Calculated properties

[DD-RSH-CAM] KPt2S3 (space group R-3m), S vacancy: transition level below conduction band (+2/+1) = 2.42 eV, transition level above valence band (+1/0) = 0.52 eV, transition level below conduction band (+1/0) = 1.98 eV, transition level above valence band (0/-1) = 2.08 eV, transition level below conduction band (0/-1) = 0.42 eV
[r²SCAN with HSE06 band edges] InNbO4 (space group C2/m, #12), In vacancy (remark: further charges may be stable): transition level below conduction band (+3/+2) = 4.75 eV, transition level above valence band (+2/+1) = 1.06 eV, transition level below conduction band (+2/+1) = 4.00 eV, transition level above valence band (+1/-3) = 1.72 eV, transition level below conduction band (+1/-3) = 3.34 eV